First-principles data

At the r2SCAN level, Ba3Ga4O9 (barium gallium oxide) in #2 shows a unit cell volume of 536.0 Å³ and a number of formula units Z of 2.